Computed values

| Crystal | Space group | System | Functional | Frequency at 50% cumulative lattice thermal conductivity [cm⁻¹] | Frequency at 90% cumulative lattice thermal conductivity [cm⁻¹] |
|---|---|---|---|---|---|
| zinc-blende indium monoantimonide | - | calculated at 300 K | r²SCAN+rVV10 | 32 | 63 |
| Sm$_2$SnS$_5$ | Pbam, no. 55 | calculated at 300 K | r2SCAN | 60 | 140 |